DFT results

DFT (r2SCAN) run on Zr2Rh (Pnma) finished: enthalpy of formation = -0.59 eV atom⁻¹
optB86b-vdW run on CsCl-type RuGa finished: net spin moment = 0.00 μB per atom
DFT (r2SCAN) run on Hf4Ir5Zn (P4/mmm) finished: unscreened intraband plasma energy = 5.16 eV, minimum unscreened plasma energy over polarizations = 1.41 eV, position of the lowest plasmon resonance = 16.14 eV, opaque-surface solar absorptance α_sol = 43 %, visible light transmission (VLT) through a 10 nm film = 31 %, hyperbolic bandwidth = 0.31 eV
DFT (PBEsol) run on MgAuP (P4/nmm) finished: enthalpy of formation = -0.26 eV atom⁻¹